Computed values

Task: estimate the r2SCAN+U ΔSCF, scaled to measurement result for GdLiN₄Si₂ (space group Pca2₁, no. 29).
Answer: predicted lowest Ce³⁺ 4f → 5d excitation energy 2.39 eV

Task: estimate the r2SCAN+U ΔSCF, scaled to measurement result for Ba₂H₂LuO₄Sc (space group P3₁21, no. 152).
Answer: predicted lowest Ce³⁺ 4f → 5d excitation energy 1.97 eV